Simulation summary

Within DFT-r2SCAN, Ni2As3 in R-3c is found to have a permittivity at 633 nm (ε1) of -1.9 and a permittivity at 633 nm (ε2) of 28. SrTe2 in Pnma was studied in r2SCAN+rVV10, where its nearest neighbours (Te–Te) equals 2.99 Å and its nearest neighbours (Sr–Te) equals 3.35 Å.